{"formula": "NiIn2GeO6", "sg": "R3, rhombohedral", "xc": "r2SCAN+U", "mean onsite force constant of the nickel atoms [N/m]": 184, "mean onsite force constant of the indium atoms [N/m]": 275, "mean onsite force constant of the germanium atoms [N/m]": 387, "mean onsite force constant of the oxygen atoms [N/m]": 219}